Simulation summary

Bi2TlCsS4 (No. 10) was studied in r²SCAN, where its max(me*, mh*) over all directions equals 0.65 mₑ.